Computed values

r2SCAN gives LiMgPtSb in No. 216 a modulus of rigidity (G) of 34.2 GPa, a Young's modulus of 91.5 GPa, a Poisson coefficient of 0.34, a mass density of 8.50 g/cm^3, a bulk modulus of 94.3 GPa and a universal anisotropy of 3.1.

r2SCAN predicts that Sc2InC in No. 194 has a R at λ = 450 nm of 39 %, a R at λ = 550 nm of 47 %, a R at λ = 633 nm of 52 % and a R at λ = 650 nm of 52 %.

HSE06 predicts that C14H11NO2S in P-1 has a calculated band gap of 4.59 eV.

r2SCAN predicts that SrPd5Te2 in Immm has a stiffness coefficient c44 of 6.2 GPa, a stiffness coefficient c55 of 17.7 GPa and a stiffness coefficient c66 of 11.7 GPa.

HSE06 gives BeVF4 in No. 63 a calculated minimum direct band gap of 4.68 eV.

a learned potential predicts that amorphous Si0.46Al0.37Y0.17O1.55N0.12 has a ρ of 3.061 g/cm^3, a number density n of 76.298 atoms/nm³ and a mean cation coordination number of 4.530.

r2SCAN+rVV10 with HSE06 band edges gives R-3m RbSmO2(10-14) on C2/m As2Te3(001), fit 2 (remark: 4f levels left out) a valence-band offset (RbSmO2 minus As2Te3) of -1.77 eV and a conduction-band offset (RbSmO2 minus As2Te3) of 2.45 eV.

HSE06 gives SrCu3O4 in Pm-3n a calculated minimum direct band gap of 2.66 eV.

r2SCAN gives LiRh2In in No. 225 a frequency of the lowest Γ-point optical mode (negative values denote imaginary frequencies) of 144.0 1/cm.

r2SCAN predicts that β-BBO (BaB2O4) has a bulk modulus B of 56 GPa. Experimentally, it has a bulk modulus of 60.6 GPa (β).

r2SCAN predicts that Mg2RhPt in No. 225 has a calculated band gap of 0.00 eV.

r2SCAN+rVV10 predicts that K3P in P63/mmc (remark: without LO-TO splitting) has a highest-frequency Γ mode without LO–TO splitting of 180 1/cm.

r2SCAN gives SrCa2LaAu4 in No. 166 a Fermi-level density of states g(EF) in the presence of SOC of 0.67 per eV per atom.

r2SCAN+rVV10 gives P63mc AlN(11-20) on P4/mmm TiAl(101) (remark: an idealized interface; this method failed its lab check) an inverse interfacial capacitance density including ionic relaxation of -0.8 m²/F and a relaxed-ion equivalent oxide thickness change ΔEOT of -0.3 Å.

GFN1-xTB (tight binding) gives PbSi7C8 in No. 160 a reciprocal of the direction-averaged inverse hole effective mass of 1.581 m₀.

r2SCAN+rVV10 predicts that Ti(HPO4)2·H2O in P21/c has a b-axis hole effective mass of 3.4 m₀ and a hole effective mass at 3° from the a axis of 32 m₀.